ZnCuCaGe2 (I-4m2, tetragonal); DFT (r2SCAN); colour CIELAB (L*) 72; colour CIELAB (a*) 1; colour CIELAB (b*) -5; colour CIELAB (C*) 6